Simulation summary

At the optB88-vdW level, Hf2ZrC3 (I4/mmm) shows a conventional cell volume of 153.3 Å³ and a number of atoms in the cell of 12.
At the PBEsol level, Co3NiCu8 (P-3m1, no. 164) shows a unit cell volume (Z = 1) of 131.7 Å³.
At the r2SCAN+rVV10 level, La2MgNiO6 (R-3, no. 148) shows a unit cell volume (hexagonal axes, Z = 3) of 338.4 Å³ and a volume per atom of 11.28 Å³.
At the r2SCAN level, BaTa2O6 (Fm-3m, no. 225) shows a unit-cell volume of 508.0 Å³, a number of formula units Z of 4 and a volume per atom of 14.11 Å³.